Simulation summary

silver nitrite (space group Imm2) by HSE06 -> calculated least direct gap 3.15 eV, calculated band gap with spin-orbit coupling 2.64 eV
RhBi (space group Pnma) by r²SCAN -> plasma frequency 3.37 eV, rms Fermi velocity 4.47 ×10⁵ m/s, resistivity times mean free path 21.3 ×10⁻¹⁶ Ω m², lowest plasma frequency 3.05 eV, highest plasma frequency 3.79 eV, resistivity times mean free path along best axis 18.0 ×10⁻¹⁶ Ω m²
Sb2Te3 (space group C2/m), (10-1) surface, ending in Te over Sb, from the bulk band edges by r²SCAN+rVV10 -> surface ionization energy 4.6 eV
LiYbAlF6 (space group P-31c), conduction-band electrons by HSE06+SOC -> Seebeck coefficient at 600 K (doping 1e+18 per cm³) -506 μV/K, Seebeck coefficient at 600 K (doping 1e+19 per cm³) -310 μV/K, Seebeck coefficient at 600 K (doping 1e+20 per cm³) -135 μV/K